Simulation summary

At the GGA-PBEsol level, SrSnTe2 in R-3m, #166 shows a mean atomic volume of 34.1 Å³/atom. At the r2SCAN meta-GGA level, MgAg5Au4 in P-1, #2 shows a mean atomic volume of 17.4 Å³/atom. According to r²SCAN+U, BiVO(PO4) in P-1 has a mean atomic volume of 12.9 Å³/atom. At the r²SCAN+rVV10 level, GeSi2Se6 in P-4n2, #118 shows a mean atomic volume of 26.0 Å³/atom. According to HSE06 hybrid DFT, SrCaPt3Zn in R3m, #160 (under an applied pressure of 15 GPa) has a mean atomic volume of 17.3 Å³/atom. At the r2SCAN meta-GGA level, LiPrSn2 in Cmcm shows a mean atomic volume of 24.6 Å³/atom. At the HSE06 hybrid DFT level, AgNi2VS4 in P-42m, #111 shows a mean atomic volume of 22.1 Å³/atom. At the GGA-PBEsol level, MgY2Ni4Si3 in P-4m2, #115 ((110) in-plane biaxial strain of +0.5%) shows a mean atomic volume of 15.2 Å³/atom.